Calculated properties

Mg2Ag7In2 (Imm2, No. 44) was studied in r2SCAN meta-GGA, where its electric field gradient (EFG) V_zz at indium nuclei equals 8.27 ×10²¹ V/m², its EFG asymmetry (In) equals 0.43, its In NQCC (absolute value) equals 154 MHz and its In NQR frequency ν_NQR (highest line) equals 25.3 MHz.